- KSb2 [C2/m]: r2SCAN+rVV10 volume of the conventional unit cell (Z = 4) 420.6 Å³, volume per atom 35.05 Å³
- Ba3In4O9 [R32, No. 155]: r2SCAN0 volume of the conventional unit cell (hexagonal axes, Z = 3) 724.8 Å³, volume per atom 15.10 Å³
- YMn2SnSi [Cmcm, No. 63]: SevenNet-l3i5 (machine-learned potential) volume of the conventional unit cell (Z = 4) 357.9 Å³
- DyFe3BC2 [P6_3mc, No. 186]: PBE volume of the conventional unit cell (Z = 2) 157.9 Å³, volume per atom 11.28 Å³
- mercury(II) sulfate (HgSO4) [F-43m, No. 216]: SevenNet-0 (machine-learned potential) volume of the conventional unit cell (24 atoms) 645.3 Å³, volume per atom 26.89 Å³
- ordered Hf0.75Zr0.25O2 [P-4m2, No. 115]: MACE-MPA-0 (machine-learned potential) volume of the conventional unit cell 136.8 Å³, number of atoms in the cell 12
- Pb5Sn2Te7 [Immm]: PET-MAD-S 1.6 (machine-learned potential) volume of the conventional unit cell (28 atoms) 963.7 Å³
- ScRu3Ga2 [P-3m1, No. 164]: r2SCAN volume of the conventional unit cell 86.04 Å³, number of atoms in the cell 6
- B1 cadmium(II) selenide: PBEsol volume of the conventional unit cell 177.6 Å³, number of atoms in the cell 8
- gallium orthovanadate (GaVO4) [Cmmm, No. 65]: PBEsol volume of the conventional unit cell (12 atoms) 118.2 Å³
- HfTi2N4 [C2/c, No. 15]: r2SCAN volume of the conventional unit cell 322.0 Å³, number of formula units Z 4
- Zr3SnSi [Cmmm, No. 65]: TM volume of the conventional unit cell 407.5 Å³, number of atoms in the cell 20
- Mo3C2 [C2/m, No. 12]: PBEsol volume of the conventional unit cell 228.1 Å³, number of atoms in the cell 20, volume per atom 11.41 Å³
- YInPbCl6 [P312, No. 149]: SevenNet-0 (machine-learned potential) volume of the conventional unit cell 313.2 Å³, number of formula units Z 1
- ordered Cd0.5Zn0.5S [R3m, No. 160]: PET-MAD-S 1.6+D3(BJ) (machine-learned potential) volume of the conventional unit cell (hexagonal axes, 24 atoms) 528.1 Å³
- germanous oxide (GeO) [Pca2_1, No. 29]: r2SCAN+rVV10 volume of the conventional unit cell 126.2 Å³, number of atoms in the cell 8, volume per atom 15.78 Å³
- CoFe [C2/m]: PW91 volume of the conventional unit cell 277.5 Å³, number of atoms in the cell 24
- ordered ZrTe0.5Se0.5 [P2_1/m, No. 11]: r2SCAN volume of the conventional unit cell (8 atoms) 179.8 Å³
- RbKBaSrCl6 [R3]: PET-OMAD-S+D3(BJ) (machine-learned potential) volume of the conventional unit cell (hexagonal axes) 1002 Å³, number of atoms in the cell 30
- zinc-blende GaSb [F-43m]: SevenNet-l3i5 (machine-learned potential) volume of the conventional unit cell 234.5 Å³, number of formula units Z 4
- SrLuGaSiO6 [P2_1/c, No. 14]: r2SCAN volume of the conventional unit cell 528.8 Å³, number of formula units Z 4
- Ti3Mo3Al2 [Pmm2, No. 25]: r2SCAN volume of the conventional unit cell 125.4 Å³, number of formula units Z 1
- Tl2HgS4 [I-42d, No. 122]: r2SCAN+rVV10 volume of the conventional unit cell (Z = 4) 752.4 Å³, volume per atom 26.87 Å³
- Li3N [P6/mmm]: PET-OMat-S (machine-learned potential) volume of the conventional unit cell 44.22 Å³, number of atoms in the cell 4